Computed values

Au2IrO3 [C2/m, #12] by r²SCAN → unit cell volume 337.4 Å³, number of atoms in the cell 24
NbMnFeAl [F-43m, #216] by r²SCAN → unit cell volume (Z = 4) 232.0 Å³
cubic plumbous fluoride by optB88-vdW → unit cell volume (12 atoms) 218.5 Å³
Ti2VN3 [P-3m1, #164] by r²SCAN → unit cell volume (6 atoms) 56.04 Å³, volume per atom 9.340 Å³
Cs2K2HgS2 [P3m1] by r2SCAN+rVV10 → unit cell volume (Z = 1) 283.0 Å³, volume per atom 40.43 Å³
RbScF4 [P4/mmm] by r²SCAN → unit cell volume (Z = 1) 108.2 Å³
CuSbSe2 [R3m] by DFT-LDA → unit cell volume (hexagonal axes, Z = 3) 294.9 Å³
ordered GaP0.4As0.6 [R3m, #160] by PET-OMAD-S (machine-learned potential) → unit cell volume (hexagonal axes) 649.0 Å³, number of atoms in the cell 30
MnHfO3 [R3c, #161] by GGA-PBE (remark: not the ground state) → unit cell volume (hexagonal axes, 30 atoms) 368.1 Å³
ThCr2Si2-type BaCo2As2 by RPBE → unit cell volume (10 atoms) 208.2 Å³
BiScOS2 [P4/nmm, #129] by MS0 → unit cell volume 194.9 Å³, number of atoms in the cell 10
TaV6N7 [R-3, #148] by r²SCAN → unit cell volume (hexagonal axes, Z = 3) 379.6 Å³, volume per atom 9.038 Å³
Mg3Zn2O5 [P3m1] by r²SCAN → unit cell volume 821.6 Å³, number of formula units Z 8
Heusler TiFe2Sn by DFT-LDA → unit cell volume 206.3 Å³, number of atoms in the cell 16, volume per atom 12.90 Å³
Y3Rh2Ag [P4/mmm] by r²SCAN → unit cell volume 127.5 Å³, number of formula units Z 1
Ba2GeTe4 [P21/m] by GGA-PBEsol → unit cell volume 510.6 Å³, number of formula units Z 2, volume per atom 36.47 Å³